Simulation summary

Calculations on monoclinic thallium yttrium bismuth selenide (Tl<sub>3</sub>YBi<sub>2</sub>Se<sub>6</sub>) [C2/m] with HSE06 yield a calculated least direct gap of 1.62 eV, a calculated band gap with spin-orbit coupling of 0.77 eV and a calculated least direct gap with spin-orbit coupling of 1.16 eV.
With HSE06, we obtain for monoclinic KAgPuSeS<sub>2</sub> [P2<sub>1</sub>/m] a calculated least direct gap of 0.49 eV.
Calculations on GeRuS [Pmn21] with GW (G₀W₀@r2SCAN) yield a calculated least direct gap of 1.23 eV, a quasiparticle weight at valence top of 0.75, a quasiparticle weight at conduction bottom of 0.74, a calculated band gap with spin-orbit coupling of 0.96 eV and a calculated least direct gap with spin-orbit coupling of 1.19 eV.
With HSE06, we obtain for orthorhombic Dy<sub>4</sub>GaSbS<sub>9</sub> [Aea2] (remark: 4f levels left out) a calculated least direct gap of 3.18 eV. As measured, it has a band gap of 2.58 eV (orthorhombic).
With HSE06, we obtain for triclinic In<sub>5</sub>SnSb<sub>3</sub>Te [P1] a calculated least direct gap of 0.21 eV.
Calculations on monoclinic barium silver sulfide (Ba<sub>3</sub>Ag<sub>2</sub>S<sub>4</sub>) [C2/m] with HSE06 yield a calculated least direct gap of 2.69 eV and a calculated band gap with spin-orbit coupling of 2.68 eV.
With r2SCAN+U, we obtain for trigonal potassium magnesium neptunium chloride (KMgNpCl<sub>6</sub>) [P-31c] a calculated least direct gap of 2.95 eV and a calculated band gap with spin-orbit coupling of 2.74 eV.
Calculations on YBi(BO3)2 [R-3] with HSE06 yield a calculated least direct gap of 5.27 eV and a calculated band gap with spin-orbit coupling of 4.32 eV.
With HSE06, we obtain for rhombohedral ordered BSe<sub>0.5</sub>S<sub>0.5</sub> [R3m] a calculated least direct gap of 4.31 eV, a calculated band gap with spin-orbit coupling of 3.47 eV, a density of 3.21 g/cm³ and an energy above competing phases of 48 meV/atom.
With r2SCAN+U+rVV10, we obtain for orthorhombic Cs<sub>2</sub>MoBr<sub>5</sub>Cl [Fmm2] a calculated least direct gap of 1.00 eV.
With HSE06, we obtain for monoclinic NaCa<sub>2</sub>SbCl<sub>8</sub> [P2/m] a calculated least direct gap of 3.86 eV, a calculated band gap with spin-orbit coupling of 3.73 eV and a calculated least direct gap with spin-orbit coupling of 3.75 eV.
With GW (G₀W₀@r2SCAN), we obtain for cubic tungsten oxide (WO<sub>3</sub>) [Im-3] a calculated least direct gap of 1.89 eV, a quasiparticle weight at valence top of 0.70, a quasiparticle weight at conduction bottom of 0.78, a calculated band gap with spin-orbit coupling of 1.70 eV and a calculated least direct gap with spin-orbit coupling of 1.72 eV. Experimentally, WO3 (P21/c) has a smallest direct gap of 3.5 eV (direct optical gap, photoelectrochemical) and a band gap of 2.7 eV (indirect).